Simulation summary

According to r2SCAN+rVV10, rhombohedral LiCoO₂(0001) covered by rhombohedral Al₂O₃(0001) has a work of separation of 2.35 J/m², a shortest distance across of 1.94 Å and an interface dipole of 3.79 eV.

According to r2SCAN+rVV10, rhombohedral Al$_2$O$_3$ (0001) covered by β-BeO$_2$H$_2$ (101) has a work of separation of 1.10 J/m², a shortest distance across of 1.76 Å and an interface dipole of -0.587 eV.

At the r2SCAN+rVV10 level, zircon-type HfSiO$_4$ (101) covered by orthorhombic YF$_3$ (010) shows a work of separation of 0.973 J/m², a shortest distance across of 2.15 Å and an interface dipole of 0.123 eV.

At the r2SCAN+rVV10 level, tetragonal HfH$_2$ (101) covered by cubic TiN (100) shows a work of separation of 2.02 J/m², a shortest distance across of 1.98 Å and a contact potential of -0.994 eV.

At the r2SCAN+rVV10 level, hexagonal SrPd$_5$ (10-10) covered by bcc Mo (110) shows a work of separation of 4.36 J/m², a shortest distance across of 2.54 Å and a contact potential of -0.684 eV.

At the r2SCAN+rVV10 level, cubic GeTe (100) covered by cubic ScAuSn (100) shows a work of separation of 0.962 J/m², a shortest distance across of 2.65 Å and an interface dipole of -0.276 eV.

According to r2SCAN+rVV10, Pm-3m TaIr3(100) on Im-3m Fe(100) has a work of separation of 6.29 J/m², a shortest distance across of 2.57 Å and a contact potential of 1.30 eV.

At the r2SCAN+rVV10 level, trigonal ZrSe$_2$ (0001) covered by rhombohedral Ba$_2$NF (0001) shows a work of separation of 0.58 J/m² and a shortest distance across of 3.07 Å.

According to r2SCAN+rVV10, orthorhombic InI (001) covered by δ-ZnCl$_2$ (010), lattice match 2 has a work of separation of 0.382 J/m², a shortest distance across of 2.59 Å and an interface dipole of 1.12 eV.

At the r2SCAN+rVV10 level, monoclinic Cu$_2$GeS$_3$ (010) covered by rhombohedral PdCoO$_2$ (0001) (remark: this method failed a lab check: work of separation) shows a work of separation of 2.97 J/m².

According to r2SCAN+rVV10, tetragonal CoPt (001) covered by TaN (10-11) [P-62m] has a work of separation of 3.73 J/m², a shortest distance across of 2.02 Å and a contact potential of -1.18 eV.

According to r2SCAN+rVV10, a Pt (001)/Hf-ended SrHfO$_3$ (101) stack (remark: this method failed a lab check: a work of adhesion's change between two substrates) has a work of separation of 1.84 J/m², a work of adhesion (at most twice the metal's surface energy) of 1.84 J/m² and a contact angle of 105 degrees.

At the r2SCAN+rVV10 level, hexagonal GaN (10-10) covered by perovskite GdScO$_3$ (110) shows a work of separation of 2.06 J/m², a shortest distance across of 1.89 Å and an interface dipole of -0.40 eV.

At the r2SCAN+rVV10 level, tetragonal CdZnTe$_2$ (100) [zincblende (110)] covered by cubic PbTe (100) shows a work of separation of 0.288 J/m², a shortest distance across of 2.95 Å and an interface dipole of -0.456 eV.

At the r2SCAN+rVV10 level, cubic PbTe (100) covered by cubic Ni$_3$Ge (110) (remark: this method failed a lab check: work of separation) shows a work of separation of 2.08 J/m².

According to r2SCAN+rVV10, hexagonal Re (0001) covered by CsCl-type PrCd (111) has a work of separation of 2.80 J/m², a shortest distance across of 2.81 Å and a contact potential of -1.44 eV.